## Rb4Bi4O11F in I4/mmm
r2SCAN+rVV10 results
total spin moment: 0.00 μB/formula unit

## RhGa3 in Cmcm
r2SCAN results
total spin moment: 0.00 μB/formula unit

## Ti5Sn2C3 in R-3m
r2SCAN+rVV10 results
total spin moment: 0.00 μB/formula unit

## (HClO)2(Cl2) in P21/c
r2SCAN+D4 results
total spin moment: 0.00 μB/formula unit

## CrCo3 in I4/mmm
PBEsol results
remark: doubtful
total spin moment: 1.56 μB/formula unit

## SiTeS in C2/m
r2SCAN results
total spin moment: 0.00 μB/formula unit

## C5H4Br13Cu5N in P-1
r2SCAN+rVV10 results
total spin moment: 1.00 μB/formula unit

## MgOH3F3 in R3c
PBE results
total spin moment: 0.00 μB/formula unit

## matteuccite (NaHSO4·H2O)
PBE results
total spin moment: 0.00 μB/formula unit

## NaBaScMoO6 in F-43m
r2SCAN results
total spin moment: 0.00 μB/formula unit

## PrAl3(BO3)4 in R32
r2SCAN results
remark: 4f moments left out
total spin moment: 0.00 μB/formula unit

## PtRhO4 in P2/m
r2SCAN results
remark: the magnetic order is undecided
total spin moment: 1.00 μB/formula unit

## Ba2FeCoO6 in Fm-3m
PBEsol+SOC results
remark: another spin order may be lower
total spin moment: 6.25 μB/formula unit

## GdNi in Cmcm
revPBE+D3 results
remark: in its own antiferromagnetic order
total spin moment: 0.00 μB/formula unit

## NaCaAsO4 in Pnma
r2SCAN results
total spin moment: 0.00 μB/formula unit

## In2HfCl6 in P-3m1
r2SCAN+rVV10 results
total spin moment: 0.00 μB/formula unit

## LiAs2O3I in P321
r2SCAN+rVV10 results
total spin moment: 0.00 μB/formula unit

## K4ZnBi2 in R-3m
PBE results
total spin moment: 0.00 μB/formula unit

## RbLa3Hf4Sb2Te2O24 in P-3
r2SCAN results
total spin moment: 0.00 μB/formula unit

## CsSb4O6I in P6/mmm
optB86b-vdW results
total spin moment: 0.00 μB/formula unit

## Tl3MoNF5 in P1
r2SCANh results
remark: the magnetic order is undecided
total spin moment: 1.0 μB/formula unit

## VMo6S8 in P1
r2SCAN results
total spin moment: 1.35 μB/formula unit

## W4Al in I4/m
PBE results
total spin moment: 0.00 μB/formula unit

## WGaAl4 in P6322
r2SCAN results
total spin moment: 0.00 μB/formula unit